Simulation summary

Task: estimate the GFN1-xTB (tight binding) result for InAlP2 (P3m1).
Answer: unit cell volume (4 atoms) 95.24 Å³ and volume per atom 23.81 Å³

Task: estimate the BEEF-vdW result for NaRhS2 (P-3m1).
Answer: unit cell volume (4 atoms) 72.97 Å³

Q: What does PBE give for KScTi2O6 (P4/mmm)?
A: The unit cell volume (10 atoms) is 115.6 Å³.

Q: What does r2SCAN give for NbBeSi (P4/nmm)?
A: The unit cell volume (Z = 2) is 78.24 Å³.